Computed values

Crystal & Space group & Method & Result \\
\hline
Rb₃Au₃Sb₂ & No. 166 & r2SCAN+rVV10 & cell volume (hexagonal axes) 774.0 Å³; number of atoms in the cell 24 \\
Ni₅Al₆O₁₄ & No. 51 & r²SCAN & unit cell volume 468.0 Å³; number of atoms in the cell 50 \\
ZnGa₄ & No. 68 & PET-OMat-S (machine-learned potential) & unit cell volume (20 atoms) 381.3 Å³ \\
Y2Co4AlGa3 & Amm2 & HSE & volume of the conventional unit cell 318.9 Å³; number of formula units Z 2 \\
Y2C & P63/mmc & optPBE-vdW & unit-cell volume (Z = 2) 139.8 Å³ \\
LuAuO₂ & No. 166 & HSE & conventional cell volume (hexagonal axes) 189.5 Å³; number of atoms in the cell 12 \\
ZrN & P63/mmc & vdW-DF-C09 & conventional cell volume 47.67 Å³; number of formula units Z 2 \\
Ag₃B₇O₁₃Br & No. 219 & r²SCAN & volume of the conventional unit cell (192 atoms) 1893 Å³ \\
CaPtSn & No. 129 & HSE & unit-cell volume 147.3 Å³; number of atoms in the cell 6; volume per atom 24.55 Å³ \\
CrHf3N5 & C2/m & r²SCAN & unit-cell volume (36 atoms) 403.9 Å³; volume per atom 11.22 Å³ \\
Pd₂NiSn₄ & No. 166 & MACE-MPA-0 (machine-learned potential) & cell volume V (hexagonal axes) 442.6 Å³; number of atoms in the cell 21 \\
A15 triniobium aluminide & - & BLYP & unit cell volume 145.4 Å³; number of formula units Z 2; volume per atom 18.18 Å³ \\
In3AlO6 & R3 & GGA-PBE & unit cell volume (hexagonal axes) 358.0 Å³; number of formula units Z 3 \\
Fe₂Co₂In & No. 166 & PET-OMat-S (machine-learned potential) & cell volume V (hexagonal axes, Z = 3) 196.9 Å³ \\
Ba₂MgB₂O₆ & No. 166 & AM05 & cell volume V (hexagonal axes, Z = 3) 407.7 Å³; volume per atom 12.35 Å³ \\
Ba₃Ag₂AuBi₃ & No. 189 & r²SCAN & unit cell volume 600.1 Å³; number of atoms in the cell 18; volume per atom 33.34 Å³ \\
Ti₂CS₂ & No. 139 & PBE+D3(BJ) & cell volume (Z = 2) 164.9 Å³; volume per atom 16.49 Å³ \\
Ca₅Sb₃As & No. 193 & r²SCAN & cell volume (Z = 2) 528.5 Å³ \\
hcp rhenium & No. 194 & WC & volume of the conventional unit cell 29.32 Å³; number of atoms in the cell 2; volume per atom 14.66 Å³ \\
Ga₂BP₃ & No. 156 & r²SCAN & unit cell volume (6 atoms) 105.8 Å³; volume per atom 17.63 Å³ \\
BaCaNH & No. 186 & PBEsol+D3 & conventional cell volume (Z = 2) 148.6 Å³ \\
LaSnO & P4/nmm & rev-vdW-DF2 & unit cell volume 139.1 Å³; number of formula units Z 2; volume per atom 23.19 Å³ \\
PtNiAl₃ & No. 156 & TPSS & unit cell volume (Z = 1) 74.47 Å³ \\
Hf₃Si₄C₇ & No. 160 & vdW-DF3-opt2 & unit cell volume (hexagonal axes, Z = 3) 535.4 Å³ \\